Computed values

According to r²SCAN, Hf3Pd2Si4 (space group C2/m) has a states at Fermi level with spin-orbit coupling of 0.35 per eV per atom.
At the r²SCAN level, Sr2Ir2O7 (space group Fd-3m, #227) shows a states at Fermi level with spin-orbit coupling of 0.39 per eV per atom.
According to r2SCAN+rVV10, La5PdBi2 (space group Pnma, #62) has a states at Fermi level with spin-orbit coupling of 0.84 per eV per atom.
At the r2SCAN+rVV10 level, Tl3CaPu2Te6 (space group C2/m, #12) shows a states at Fermi level with spin-orbit coupling of 0.37 per eV per atom.